Cs2TiBr6 [Fm-3m]; r²SCAN+rVV10; formation energy: -1.77 eV per atom; vs experiment: formation enthalpy = -1553 kJ/mol
rhombohedral Pt2ScInTe5 [R-3m, rhombohedral]; r²SCAN+rVV10; density: 8.23 g/cm³; energy above competing phases: 46 meV/atom; cohesive energy: 4.21 eV/atom; states at Fermi level: 0.25 per eV per atom
rhombohedral La2MnNiO6 [R-3]; DFT (r2SCAN); volume: 11.5 Å³ per atom
tetragonal CeZrIn6 (113) surface [P4/mmm, tetragonal]; DFT-PBEsol; work function: 3.80 eV
trigonal UH2I2 [P-3m1, trigonal]; r²SCAN+rVV10 shifted to the HSE06 gap; refractive index at long wavelengths: 2.45; electronic permittivity: 6.02; refractive index at 589 nm: 2.58; birefringence at long wavelengths: 0.019; birefringence at 589 nm: 0.022; onset of direct absorption at 1 per μm: 2.66 eV
monolayer MoSSe (Se side down) on NbSe2; r²SCAN+rVV10 with HSE06 band edges (remark: this method failed a lab check: a barrier's change between two contacts, against spectra); electron barrier: 1.73 eV; hole barrier: 0.213 eV
9R copper (10-11) surface, top layer Cu, then Cu and Cu; DFT (r2SCAN); surface energy: 1.64 J/m²; vs experiment: Cu (Fm-3m): mean surface energy = 1.65 J/m² (solid-vapour)
Zr3GeO8(101) [I-42m]/CsS(011) [Immm] heterostructure; r²SCAN+rVV10 with HSE06 band edges; valence offset (film less substrate): -2.22 eV; conduction offset (film less substrate): 0.795 eV
triclinic Y2MgCrO6 [P-1, triclinic]; r²SCAN+U (remark: has imaginary modes; without LO-TO splitting); highest zone-center phonon: 730 cm⁻¹
orthorhombic IrAl2 [Pnma, orthorhombic]; DFT (r2SCAN); states at Fermi level with spin-orbit coupling: 0.22 per eV per atom; cohesive energy with spin-orbit coupling: 5.35 eV/atom
FeB-type YNi [Pnma]; DFT (r2SCAN); electrons per atom (filled shells, Y 4d): 2.1; band centre from the Fermi level (filled shells, Y 4d): -2.00 eV; electrons per atom (filled shells, Ni 3d): 8.9; band centre from the Fermi level (filled shells, Ni 3d): -1.86 eV
LuZnAsO [R-3m]; r²SCAN+rVV10; magnetic moment: 0.00 μB per atom